DFT results

Compound; Space group; Case; Method; Result
Ti₄CrC₅; I4/m; -; r2SCAN; "shear modulus 179 GPa; Young's modulus 435 GPa"
La₃Cu₂ (1 0 1̄); C2/m; -; r2SCAN; work function 2.56 eV
bridgmanite (MgSiO₃); Pnma; conduction electrons; r²SCAN + spin-orbit coupling; "Seebeck coefficient at 900 K (doping 1e+18 per cm³) -534 μV/K; Seebeck coefficient at 900 K (doping 1e+19 per cm³) -338 μV/K; Seebeck coefficient at 900 K (doping 1e+20 per cm³) -156 μV/K"
CoPtIr₂Si₄; Pm; -; MACE-MPA-0 (machine-learned potential); volume 14.1 Å³/atom